DFT results

crystal; space group; method; magnetic moment [Bohr magnetons per atom]
Sc12Ni6Si; Im-3; r2SCAN meta-GGA; 0.04
triclinic Ga17AlO42As6; P1; r2SCANh; 0.00
monoclinic RhMn2Na2O6; C2/m; r2SCAN+U; 0.64
CsNa5As2; Immm; r2SCAN+rVV10; 0.00
trigonal NbKCsF6; P-31c; r2SCAN meta-GGA; 0.11
monoclinic U2SbAsSe2; P21/m; r2SCAN meta-GGA; 0.91
monoclinic CoSi; C2/m; r2SCAN meta-GGA; 0.00
tetragonal Cs3SbBr7; P4/mbm; r2SCAN+rVV10; 0.00
rhombohedral MnZnSe2; R3m; r2SCAN meta-GGA; 0.00
trigonal CrMnNaCl6; P-31c; r2SCAN+U; 0.89
trigonal Al2NiLa3O9; P-3m1; r2SCAN+U; 0.07
tetragonal CrRuLaSi2; I-4m2; r2SCAN meta-GGA; 0.47
Mn6Ru6Ga3Ge; R-3m; r2SCAN meta-GGA; 0.00
CaMnGe; P4/nmm; r2SCAN meta-GGA; 0.00
orthorhombic Ga8Co2Eu; Pbam; r2SCAN meta-GGA; 0.00
Ag2CuPuO6; C2/m; r2SCAN+U; 0.10